Computed values

Compound  Space group  Functional  Result
O2Zn2F5  No. 65  DFT (r2SCAN)  ρλ product along the least favorable axis 333 ×10⁻¹⁶ Ω m²; current spin polarization 97 %
La2Ni2Al3  C2/m  DFT (r2SCAN)  ρλ product along the least favorable axis 22.0 ×10⁻¹⁶ Ω m²